We ran r²SCAN on Ag2LaCa3 (Pmc21) and found that its unit cell volume is 368.2 Å³, its number of atoms in the cell is 12 and its volume per atom is 30.68 Å³.
When VYS4 (P-1) is calculated with r²SCAN+D3(BJ), the unit cell volume (Z = 2) is 291.7 Å³.
We ran r²SCAN+SOC on AuCuGa2Te2Se2 (C2) and found that its unit cell volume (Z = 2) is 412.6 Å³ and its volume per atom is 25.79 Å³.
We ran PET-OMAD-S (machine-learned potential) on Sn3Zn2Pb3S8 (Cm) and found that its unit cell volume is 720.2 Å³ and its number of atoms in the cell is 32.
We ran r²SCAN on GaPd3Y2Si4 (P-4m2) and found that its volume of the unit cell (10 atoms) is 171.4 Å³.
When NbZn2 (P63/mmc) is calculated with r²SCAN, the volume of the unit cell (12 atoms) is 176.9 Å³.
When HgTe (P42/mnm) is calculated with MS0, the volume of the unit cell is 289.9 Å³ and the number of atoms in the cell is 8.
We ran GGA-PBE on AlMnY2O6 (R-3) and found that its cell volume (hexagonal axes, 30 atoms) is 328.3 Å³.
We ran r²SCAN on AgPt4Ca5 (P4/mmm) and found that its volume of the unit cell (10 atoms) is 216.3 Å³.
We ran r²SCAN+rVV10 on FeSe2 (Pbca) and found that its conventional cell volume is 385.4 Å³ and its number of atoms in the cell is 24.
When CdMg4S5 (I-4m2) is calculated with r²SCAN, the volume of the unit cell is 464.0 Å³ and the number of formula units Z is 2.
When Ge3S4Se2 (C2/m) is calculated with r²SCAN+D3(BJ), the cell volume is 376.3 Å³ and the number of atoms in the cell is 18.